First-principles data

Calculations on Cr5NbC6 (#47) with rSCAN (remark: doubtful; another spin order may be lower) yield a total magnetization per formula unit of 9.76 μ_B.

With PBEsol+SOC, we obtain for elpasolite Cs2NaUCl6 a net magnetic moment of 2.58 μB per formula unit.

With r2SCAN+rVV10, we obtain for KCu3Se3 (Pm-3n) a net moment per formula unit of 0.00 μB.

Calculations on TlO (R-3m) with HSE06+D3 yield a net magnetic moment of 0.00 μB per formula unit.

Calculations on CsLi2Bi (#59) with r2SCAN+rVV10 yield a magnetic moment of 0.00 μB/formula unit.

With r2SCAN+U, we obtain for CaNiO3 (#140) a net moment of 0.00 μB/formula unit.

With r2SCAN+U+rVV10, we obtain for RbBiNiBr6 (#149) a net moment per formula unit of 2.00 μB.

With DFT (PBE), we obtain for UAu2Be2 (#69) a magnetic moment of 0.00 μB/formula unit.

Calculations on B20 MnGe with DFT (PBE) (remark: other calculations of this phase find no net moment) yield a total spin moment of 2.01 μB per formula unit.

With DFT (PBEsol), we obtain for alpha-Sr2VO4 (remark: other calculations of this phase find no net moment) a total spin moment of 0.78 μB per formula unit.

Calculations on LaMo3(BO3)4 (#155) with r2SCAN+U yield a total magnetic moment of 0.00 μB/formula unit.

Calculations on Cu2Si2O5 (#13) with r2SCAN+U+rVV10 yield a magnetic moment of 0.00 μB/formula unit.